Calculated properties

NiCoS₂ [P4̄m2] | rVV10 (remark: not the ground state) | volume of the conventional unit cell (4 atoms) 66.20 Å³
Mg₂LaAs₂ [P3̄m1] | r²SCAN+SOC | cell volume V (5 atoms) 120.5 Å³
NbRu3Al2 [Cmmm] | BEEF-vdW | unit cell volume 173.5 Å³ | number of atoms in the cell 12
Al₂SbAs [I4̄2d] | r²SCAN+rVV10 | unit cell volume (16 atoms) 412.2 Å³